At the DFT (r2SCAN) level, the La-Au compound La₃Au₅ (space group Fdd2) shows a 5d-projected local density of states at the Fermi level per eV per lanthanum atom of 0.98, a 4f-projected local density of states at the Fermi level per eV per lanthanum atom of 0.11 and a 5d-projected local density of states at the Fermi level per eV per gold atom of 0.055.
According to r2SCAN+U, MgV₆O₁₅ (magnesium vanadium oxide) (space group Cm) has a 3d-projected local density of states at the Fermi level per eV per vanadium atom of 0.13 and a 2p-projected local density of states at the Fermi level per eV per oxygen atom of 0.016.
At the DFT (r2SCAN) level, CsK₄Pd₃F₁₂ (cesium potassium palladium fluoride) (space group Im3̄) shows a 4d-projected local density of states at the Fermi level per eV per palladium atom of 2.71 and a 2p-projected local density of states at the Fermi level per eV per fluorine atom of 0.18.
According to DFT (r2SCAN), bcc thallium has a 6s-projected local density of states at the Fermi level per eV per thallium atom of 0.095 and a 6p-projected local density of states at the Fermi level per eV per thallium atom of 0.34.
At the DFT (r2SCAN) level, Bi₂V₃S₆ (bismuth vanadium sulfide) (space group P6₃/mcm) shows a 6s-projected local density of states at the Fermi level per eV per bismuth atom of 0.007, a 6p-projected local density of states at the Fermi level per eV per bismuth atom of 0.074, a 3d-projected local density of states at the Fermi level per eV per vanadium atom of 0.29 and a 3p-projected local density of states at the Fermi level per eV per sulfur atom of 0.023.
According to DFT (r2SCAN), Ti5NbC5 (space group C2/m) has a 3d-projected local density of states at the Fermi level per eV per titanium atom of 0.58, a 4d-projected local density of states at the Fermi level per eV per niobium atom of 0.23 and a 2p-projected local density of states at the Fermi level per eV per carbon atom of 0.11.
At the DFT (r2SCAN) level, NdCoSi (space group P4/nmm) shows a 5d-projected local density of states at the Fermi level per eV per neodymium atom of 0.40, a 3d-projected local density of states at the Fermi level per eV per cobalt atom of 0.30 and a 3p-projected local density of states at the Fermi level per eV per silicon atom of 0.19.
At the DFT (r2SCAN) level, the Ca-Pd-Pt compound CaPd₂Pt (space group R3̄m) shows a 3d-projected local density of states at the Fermi level per eV per calcium atom of 0.13, a 4d-projected local density of states at the Fermi level per eV per palladium atom of 0.74 and a 5d-projected local density of states at the Fermi level per eV per platinum atom of 0.83.
According to r2SCAN+rVV10, La2GaSe (space group Cmcm) has a 5d-projected local density of states at the Fermi level per eV per lanthanum atom of 0.79, a 4f-projected local density of states at the Fermi level per eV per lanthanum atom of 0.086, a 4s-projected local density of states at the Fermi level per eV per gallium atom of 0.020, a 4p-projected local density of states at the Fermi level per eV per gallium atom of 0.31 and a 4p-projected local density of states at the Fermi level per eV per selenium atom of 0.036.
According to r2SCAN+U, CoIn2TeO8 (space group Cmmm) has a 3d-projected local density of states at the Fermi level per eV per cobalt atom of 0.32, a 5s-projected local density of states at the Fermi level per eV per indium atom of 0.007, a 5p-projected local density of states at the Fermi level per eV per indium atom of 0.014, a 5s-projected local density of states at the Fermi level per eV per tellurium atom of 0.002, a 5p-projected local density of states at the Fermi level per eV per tellurium atom of 0.005 and a 2p-projected local density of states at the Fermi level per eV per oxygen atom of 0.25.
According to DFT (r2SCAN), the La-Ce-Pt-Sn compound La₂CePt₃Sn₃ (space group Amm2) has a 5p-projected local density of states at the Fermi level per eV per tin atom of 0.14.
According to DFT (r2SCAN), the Ti-Nb-Fe compound Ti₃NbFe₈ (space group R3m) has a 3d-projected local density of states at the Fermi level per eV per titanium atom of 0.66, a 4d-projected local density of states at the Fermi level per eV per niobium atom of 0.91 and a 3d-projected local density of states at the Fermi level per eV per iron atom of 0.47.
At the DFT (r2SCAN) level, ScTaSn (space group P4/nmm) shows a 3d-projected local density of states at the Fermi level per eV per scandium atom of 1.00, a 5d-projected local density of states at the Fermi level per eV per tantalum atom of 0.67, a 5s-projected local density of states at the Fermi level per eV per tin atom of 0.006 and a 5p-projected local density of states at the Fermi level per eV per tin atom of 0.090.
At the DFT (r2SCAN) level, LaFeSi (lanthanum iron silicide) (space group P4/nmm) shows a 5d-projected local density of states at the Fermi level per eV per lanthanum atom of 0.91, a 4f-projected local density of states at the Fermi level per eV per lanthanum atom of 0.080, a 3d-projected local density of states at the Fermi level per eV per iron atom of 0.91 and a 3p-projected local density of states at the Fermi level per eV per silicon atom of 0.12.
According to DFT (r2SCAN), the Y-Au-Ga-Al compound YAu₄GaAl₂ (space group R3̄m) has a 4d-projected local density of states at the Fermi level per eV per yttrium atom of 0.49, a 5d-projected local density of states at the Fermi level per eV per gold atom of 0.067, a 4s-projected local density of states at the Fermi level per eV per gallium atom of 0.061, a 4p-projected local density of states at the Fermi level per eV per gallium atom of 0.30 and a 3p-projected local density of states at the Fermi level per eV per aluminum atom of 0.36.
At the DFT (r2SCAN) level, the Sr-Mg-Au compound Sr₂MgAu₇ (space group P4̄m2) shows a 4d-projected local density of states at the Fermi level per eV per strontium atom of 0.53 and a 5d-projected local density of states at the Fermi level per eV per gold atom of 0.10.
According to r2SCAN+U, Y2CoO5 (space group Pnma) has a 4d-projected local density of states at the Fermi level per eV per yttrium atom of 0.008, a 3d-projected local density of states at the Fermi level per eV per cobalt atom of 0.16 and a 2p-projected local density of states at the Fermi level per eV per oxygen atom of 0.14.
At the DFT (r2SCAN) level, the Zr-Mo-Ir compound Zr₂MoIr (space group Fm3̄m) shows a 4d-projected local density of states at the Fermi level per eV per zirconium atom of 0.38, a 4d-projected local density of states at the Fermi level per eV per molybdenum atom of 1.61 and a 5d-projected local density of states at the Fermi level per eV per iridium atom of 0.52.
At the r2SCAN+rVV10 level, the Ba-Rh-Cu compound Ba₂RhCu (space group P6₃/mmc) shows a 5d-projected local density of states at the Fermi level per eV per barium atom of 0.24, a 4d-projected local density of states at the Fermi level per eV per rhodium atom of 0.30 and a 3d-projected local density of states at the Fermi level per eV per copper atom of 0.13.
At the DFT (r2SCAN) level, the Y-Pt-Cu compound YPtCu (space group Cmcm) shows a 4d-projected local density of states at the Fermi level per eV per yttrium atom of 0.60, a 5d-projected local density of states at the Fermi level per eV per platinum atom of 0.14 and a 3d-projected local density of states at the Fermi level per eV per copper atom of 0.13.
According to DFT (r2SCAN), the Ti-Co-Zn compound Ti₂Co₃Zn₂ (space group R3̄m) has a 3d-projected local density of states at the Fermi level per eV per titanium atom of 0.50, a 3d-projected local density of states at the Fermi level per eV per cobalt atom of 0.60 and a 3d-projected local density of states at the Fermi level per eV per zinc atom of 0.018.
At the DFT (r2SCAN) level, V₄GaC₂P (space group P6̄m2) shows a 3d-projected local density of states at the Fermi level per eV per vanadium atom of 0.91, a 4s-projected local density of states at the Fermi level per eV per gallium atom of 0.024, a 4p-projected local density of states at the Fermi level per eV per gallium atom of 0.11, a 2p-projected local density of states at the Fermi level per eV per carbon atom of 0.046 and a 3p-projected local density of states at the Fermi level per eV per phosphorus atom of 0.057.
At the DFT (r2SCAN) level, the Cu-Au-Zn compound CuAu₄Zn₃ (space group I4/mmm) shows a 3d-projected local density of states at the Fermi level per eV per copper atom of 0.099, a 5d-projected local density of states at the Fermi level per eV per gold atom of 0.064 and a 3d-projected local density of states at the Fermi level per eV per zinc atom of 0.006.
At the DFT (r2SCAN) level, La₄Y₃ScS₈ (lanthanum yttrium scandium sulfide) (space group R3̄m) shows a 5d-projected local density of states at the Fermi level per eV per lanthanum atom of 0.80, a 4f-projected local density of states at the Fermi level per eV per lanthanum atom of 0.21, a 4d-projected local density of states at the Fermi level per eV per yttrium atom of 0.55, a 3d-projected local density of states at the Fermi level per eV per scandium atom of 0.91 and a 3p-projected local density of states at the Fermi level per eV per sulfur atom of 0.070.
According to r2SCAN+rVV10, TlAmS₂ (thallium americium sulfide) (space group R3̄m) has a 6s-projected local density of states at the Fermi level per eV per thallium atom of 0.017, a 6p-projected local density of states at the Fermi level per eV per thallium atom of 0.048, a 6d-projected local density of states at the Fermi level per eV per americium atom of 0.054, a 5f-projected local density of states at the Fermi level per eV per americium atom of 1.28 and a 3p-projected local density of states at the Fermi level per eV per sulfur atom of 0.19.
According to DFT (r2SCAN), Li₃NpSn₂S₆ (lithium neptunium tin sulfide) (space group C2/m) has a 6d-projected local density of states at the Fermi level per eV per neptunium atom of 0.16, a 5f-projected local density of states at the Fermi level per eV per neptunium atom of 0.37, a 5s-projected local density of states at the Fermi level per eV per tin atom of 0.56, a 5p-projected local density of states at the Fermi level per eV per tin atom of 0.030 and a 3p-projected local density of states at the Fermi level per eV per sulfur atom of 0.31.
According to DFT (r2SCAN), LaNiIrSnP (space group P4/nmm) has a 5d-projected local density of states at the Fermi level per eV per lanthanum atom of 0.56, a 4f-projected local density of states at the Fermi level per eV per lanthanum atom of 0.082, a 3d-projected local density of states at the Fermi level per eV per nickel atom of 0.36, a 5d-projected local density of states at the Fermi level per eV per iridium atom of 0.29, a 5s-projected local density of states at the Fermi level per eV per tin atom of 0.067 and a 5p-projected local density of states at the Fermi level per eV per tin atom of 0.18.
According to DFT (r2SCAN), the Sc-Mg-Zr compound Sc₂MgZr₅ (space group Amm2) has a 3d-projected local density of states at the Fermi level per eV per scandium atom of 0.96 and a 4d-projected local density of states at the Fermi level per eV per zirconium atom of 1.26.
At the DFT (r2SCAN) level, the Cs-Ag-Au compound Cs₂AgAu (space group Amm2) shows a 4d-projected local density of states at the Fermi level per eV per silver atom of 0.001 and a 5d-projected local density of states at the Fermi level per eV per gold atom of 0.002.
At the DFT (r2SCAN) level, the Ti-V-Au compound Ti₃V₃Au₂ (space group R32) shows a 3d-projected local density of states at the Fermi level per eV per titanium atom of 0.47, a 3d-projected local density of states at the Fermi level per eV per vanadium atom of 0.63 and a 5d-projected local density of states at the Fermi level per eV per gold atom of 0.072.
At the r2SCAN+rVV10 level, AsSe5 (space group Cm) shows a 4s-projected local density of states at the Fermi level per eV per arsenic atom of 0.075, a 4p-projected local density of states at the Fermi level per eV per arsenic atom of 0.065 and a 4p-projected local density of states at the Fermi level per eV per selenium atom of 0.24.
According to DFT (r2SCAN), the Ba-Au-In compound BaAuIn₂ (space group Cmcm) has a 5d-projected local density of states at the Fermi level per eV per barium atom of 0.53, a 5d-projected local density of states at the Fermi level per eV per gold atom of 0.080, a 5s-projected local density of states at the Fermi level per eV per indium atom of 0.065 and a 5p-projected local density of states at the Fermi level per eV per indium atom of 0.48.